DFT results

When Ni₃Li₂O₆ (space group C2/m) (double counting: following, kelvin: 600) is calculated with PBEsol+DMFT at 600 K, paramagnetic, the paramagnet's gap by DMFT is 0.3 eV, the paramagnet's largest lasting local moment along one axis by DMFT is 1.6 μB and the largest instantaneous local moment along one axis by DMFT is 1.73 μB.

We ran PBEsol+DMFT at 600 K, paramagnetic on Pt₂FeTi (space group P4/mmm) (kelvin: 600) and found that its paramagnet's gap by DMFT is 0.0 eV.

We ran PBEsol+DMFT at 600 K with a fixed double counting, paramagnetic on Ni₅Sb (space group C2/m) (double counting: fixed, kelvin: 600) and found that its paramagnet's gap by DMFT is 0.0 eV, its mass enhancement by DMFT is 1.7, its electronic heat capacity coefficient γ by DMFT, per formula unit is 21.5 mJ/(mol K²), its paramagnet's largest lasting local moment along one axis by DMFT is 0.2 μB and its largest instantaneous local moment along one axis by DMFT is 1.01 μB.

We ran PBEsol+DMFT at 600 K with a fixed double counting, paramagnetic on Fe₄MnYS₄ (space group P2/m) (double counting: fixed, kelvin: 600) and found that its paramagnet's gap by DMFT is 0.0 eV, its paramagnet's largest lasting local moment along one axis by DMFT is 4.0 μB and its largest instantaneous local moment along one axis by DMFT is 4.08 μB.

When CoSeS (space group P2₁3) (double counting: fixed, kelvin: 600) is calculated with PBEsol+DMFT at 600 K with a fixed double counting, paramagnetic, the paramagnet's gap by DMFT is 0.0 eV, the mass enhancement by DMFT is 2.6, the electronic heat capacity coefficient γ by DMFT, per formula unit is 19.4 mJ/(mol K²), the paramagnet's largest lasting local moment along one axis by DMFT is 0.8 μB and the largest instantaneous local moment along one axis by DMFT is 1.52 μB.

When Co2Ni3Be (space group P4/mmm) (j: 0.78, double counting: fixed, kelvin: 600) is calculated with PBEsol+DMFT at 600 K with J = 0.78 eV and a fixed double counting, paramagnetic, the paramagnet's gap by DMFT is 0.0 eV, the mass enhancement by DMFT is 2.2, the electronic heat capacity coefficient γ by DMFT, per formula unit is 84.8 mJ/(mol K²), the paramagnet's largest lasting local moment along one axis by DMFT is 1.0 μB and the largest instantaneous local moment along one axis by DMFT is 1.65 μB.

We ran PBEsol+DMFT at 600 K with a fixed double counting, paramagnetic on Cu₃Ni₃Co₈ (space group P4/mmm) (double counting: fixed, kelvin: 600) and found that its paramagnet's gap by DMFT is 0.0 eV, its mass enhancement by DMFT is 2.3, its electronic heat capacity coefficient γ by DMFT, per formula unit is 217.6 mJ/(mol K²), its paramagnet's largest lasting local moment along one axis by DMFT is 0.9 μB and its largest instantaneous local moment along one axis by DMFT is 1.65 μB.

We ran PBEsol+DMFT at 600 K with a fixed double counting, paramagnetic on GaZnIr₄Mn₂ (space group R3̄m) (double counting: fixed, kelvin: 600) and found that its paramagnet's gap by DMFT is 0.0 eV, its paramagnet's largest lasting local moment along one axis by DMFT is 3.5 μB and its largest instantaneous local moment along one axis by DMFT is 3.68 μB.

We ran PBEsol+DMFT at 600 K with a fixed double counting, paramagnetic on Fe₂ReV (space group F4̄3m) (double counting: fixed, kelvin: 600) and found that its paramagnet's gap by DMFT is 0.0 eV, its paramagnet's largest lasting local moment along one axis by DMFT is 1.6 μB and its largest instantaneous local moment along one axis by DMFT is 2.26 μB.

We ran PBEsol+DMFT at 600 K with a fixed double counting, paramagnetic on CoRh₂Ge (space group I4/mmm) (double counting: fixed, kelvin: 600) and found that its paramagnet's gap by DMFT is 0.0 eV, its mass enhancement by DMFT is 1.8, its electronic heat capacity coefficient γ by DMFT, per formula unit is 9.9 mJ/(mol K²), its paramagnet's largest lasting local moment along one axis by DMFT is 1.9 μB and its largest instantaneous local moment along one axis by DMFT is 2.02 μB.

When YCoNi4 (space group Pmc21) (double counting: fixed, kelvin: 600) is calculated with PBEsol+DMFT at 600 K with a fixed double counting, paramagnetic, the paramagnet's gap by DMFT is 0.0 eV, the mass enhancement by DMFT is 2.1, the electronic heat capacity coefficient γ by DMFT, per formula unit is 57.7 mJ/(mol K²), the paramagnet's largest lasting local moment along one axis by DMFT is 1.0 μB and the largest instantaneous local moment along one axis by DMFT is 1.62 μB.

When FeMnGd₂C₄ (space group Amm2) (double counting: fixed, kelvin: 600) is calculated with PBEsol+DMFT at 600 K with a fixed double counting, paramagnetic, the paramagnet's gap by DMFT is 0.0 eV, the lasting local moment by DMFT is 2.0 μB and the instantaneous local moment by DMFT is 2.65 μB.

We ran PBEsol+DMFT at 600 K with U = 8.5 eV and a fixed double counting, paramagnetic on Ni₇Li₂ (space group P3̄1m) (u: 8.5, double counting: fixed, kelvin: 600) and found that its paramagnet's gap by DMFT is 0.0 eV, its mass enhancement by DMFT is 2.3, its electronic heat capacity coefficient γ by DMFT, per formula unit is 97.3 mJ/(mol K²), its paramagnet's largest lasting local moment along one axis by DMFT is 0.3 μB and its largest instantaneous local moment along one axis by DMFT is 1.02 μB.

When Li2Fe3Ni9BP6 (space group P-6) (double counting: fixed, kelvin: 600) is calculated with PBEsol+DMFT at 600 K with a fixed double counting, paramagnetic, the paramagnet's gap by DMFT is 0.0 eV, the mass enhancement by DMFT is 2.1, the electronic heat capacity coefficient γ by DMFT, per formula unit is 84.2 mJ/(mol K²), the paramagnet's largest lasting local moment along one axis by DMFT is 1.2 μB and the largest instantaneous local moment along one axis by DMFT is 2.11 μB.

When Hf₃MnN₃ (space group P4/mmm) (double counting: following, kelvin: 600) is calculated with PBEsol+DMFT at 600 K, paramagnetic, the paramagnet's gap by DMFT is 0.0 eV, the mass enhancement by DMFT is 1.7, the electronic heat capacity coefficient γ by DMFT, per formula unit is 16.8 mJ/(mol K²), the lasting local moment by DMFT is 0.7 μB and the instantaneous local moment by DMFT is 1.91 μB.

When γ-FeLiO₂ (space group I4₁/amd) (double counting: following, kelvin: 600) is calculated with PBEsol+DMFT at 600 K, paramagnetic, the paramagnet's gap by DMFT is 3.3 eV, the paramagnet's largest lasting local moment along one axis by DMFT is 4.7 μB and the largest instantaneous local moment along one axis by DMFT is 4.72 μB.